Ge15C in P1 / GFN1-xTB (tight binding) / density of states within about 0.4 eV of the Fermi level: 0.094 states/eV per atom
Mo2RhNi in Pmmn / DFT (r2SCAN) / density of states within about 0.4 eV of the Fermi level: 0.690 states/eV per atom
Zr2S in Cmcm / HSEsol / density of states within about 0.4 eV of the Fermi level: 0.338 states/eV per atom
Cu2Cr3TaS8 in R-3m, 120° magnetic order / DFT (PBEsol) / density of states within about 0.4 eV of the Fermi level: 0.284 states/eV per atom / largest spin moment on one atom: 2.368 μB / energy relative to the parallel start: -0.223 meV per Cr atom
Hf2CuAs4 in P-4m2, Ni substituting for Cu, 1 in 4 / r²SCAN+rVV10 / density of states within about 0.4 eV of the Fermi level: 0.243 states/eV per atom
Ta2MnSe4 in C2/m, FM configuration / DFT (PBEsol) / density of states within about 0.4 eV of the Fermi level: 0.465 states/eV per atom / spin polarisation near the Fermi level: 3.84 % / largest spin moment on one atom: 3.906 μB
Mg2Pt9Ga in P4/mmm, neutral vacant platinum site (site 4 of 4), 24 atoms/cell / r²SCAN-L / density of states within about 0.4 eV of the Fermi level: 0.701 states/eV per atom
Sn3Si4C3 in Cm, neutral Sn vacancy (site 1 of 3), 30-atom cell / DFT (r2SCAN) (remark: doubtful: a label or description may not fit the structure that was computed) / density of states within about 0.4 eV of the Fermi level: 0.140 states/eV per atom
CaCdSi in Cmcm / vdW-DF-C09 / density of states within about 0.4 eV of the Fermi level: 0.215 states/eV per atom
Zr7P4 in P-1, arsenic-for-phosphorus substitution (site 4 of 4), 1-in-16 replacement / DFT (r2SCAN) / density of states within about 0.4 eV of the Fermi level: 0.612 states/eV per atom
LaPdZnGe2 in I-4m2, neutral zinc antisite on the palladium site, 25 atoms/cell / optPBE-vdW (remark: doubtful: the average over energy may be far from the value at the Fermi level itself, and can even change the other way) / density of states within about 0.4 eV of the Fermi level: 0.280 states/eV per atom
Sr2Ni2As2N in P-1 / hybrid DFT (HSE06) / density of states within about 0.4 eV of the Fermi level: 0.428 states/eV per atom
Ti3Rh2Pt2 in C2/m / hybrid DFT (HSE06) / density of states within about 0.4 eV of the Fermi level: 0.484 states/eV per atom
ordered Sn0.4Ge0.3Si0.3 in Imm2 / DFT (PBEsol) / density of states within about 0.4 eV of the Fermi level: 0.104 states/eV per atom
Y8ZnAl2 in C2/m / hybrid DFT (HSE06) / density of states within about 0.4 eV of the Fermi level: 0.769 states/eV per atom
VTa4HfC6 in P-3m1 / WC / density of states within about 0.4 eV of the Fermi level: 0.356 states/eV per atom
SrMg2SnSi in I4mm, germanium-for-tin substitution, 1-in-5 replacement / AM05 / density of states within about 0.4 eV of the Fermi level: 0.362 states/eV per atom
Co3Ga2Al in P4/mmm / MS-B86bl / density of states within about 0.4 eV of the Fermi level: 0.558 states/eV per atom
EuZn in P4/mmm / PBEsol+SOC / density of states within about 0.4 eV of the Fermi level: 2.502 states/eV per atom / largest spin moment on one atom: 6.504 μB / largest orbital moment on one atom, in size: 0.348 μB
NiCr2O4 in I41/amd, Li substituting for Ni, 1 in 4 / DFT (PBEsol) (remark: doubtful) / density of states within about 0.4 eV of the Fermi level: 0.473 states/eV per atom / spin polarisation near the Fermi level: 98.43 % / net spin moment of the cell: 17 μB / largest spin moment on one atom: 2.342 μB
YZrB4 in P6/mmm, superlattice, 1/1 stacking / HSE12s / density of states within about 0.4 eV of the Fermi level: 0.194 states/eV per atom / shear modulus (Hill average): 215.7 GPa / Young's modulus (Hill average): 482.2 GPa / elastic constant C11: 514.2 GPa / elastic constant C12: 41.71 GPa / elastic constant C13: 92.35 GPa
NbMoCr4 in F-43m, tungsten-for-molybdenum substitution, 1-in-4 replacement / GAM / density of states within about 0.4 eV of the Fermi level: 1.342 states/eV per atom
Pd3Ni5Ge4 in Pm, neutral Ni vacancy (next to 5 Ge, 4 Ni and 4 Pd), 24-atom cell / hybrid DFT (HSE06) / density of states within about 0.4 eV of the Fermi level: 0.342 states/eV per atom
Zr2TiAg3Zn3In3 in Cmm2 / DFT (r2SCAN) / density of states within about 0.4 eV of the Fermi level: 0.472 states/eV per atom / shear modulus (Hill average): 40.42 GPa / Young's modulus (Hill average): 106.8 GPa / highest zone-centre vibration of the computed cell: 222.2 cm⁻¹ / energy of mixing from TiAgZnIn and ZrAgZnIn in the P4mm structure: 2.878 meV/atom / Poisson's ratio (Hill average): 0.322